First-principles data

| Compound | Symmetry | Functional | Remark | Result |
|---|---|---|---|---|
| TiC(100)/1L MoTe$_2$ contact | - | r2SCAN+rVV10 with HSE06 band edges | this method failed a lab check: a barrier's change between two contacts, against spectra | electron barrier height 0.578 eV; hole barrier height 0.798 eV |
| Ag$_2$BaSe$_2$SiTe$_2$ | C2, No. 5 | r2SCAN+rVV10 | - | Pugh's ratio B/G 2.57; longitudinal sound velocity v$_L$ 3.07 km s⁻¹; shear-wave speed c$_s$ 1.56 km s⁻¹; average sound velocity 1.74 km s⁻¹; Debye temperature 170 K; minimum lattice thermal conductivity 0.37 W/mK |